Simulation summary

Within DFT (r2SCAN), MnPd4Au3 (I4/mmm) is found to have a magnitude of the Mn spin magnetic moment with spin-orbit coupling of 4.25 μB and a total ms (with SOC) of 4.82 μB per formula unit.

Within DFT (r2SCAN), CuPtCrO6 (P-31c) is found to have a magnitude of the Cu spin magnetic moment with spin-orbit coupling of 0.86 μB, a magnitude of the Pt spin magnetic moment with spin-orbit coupling of 0.23 μB, a magnitude of the Cr spin magnetic moment with spin-orbit coupling of 1.46 μB, a magnitude of the O spin magnetic moment with spin-orbit coupling of 0.24 μB and a total ms (with SOC) of 0.93 μB per formula unit.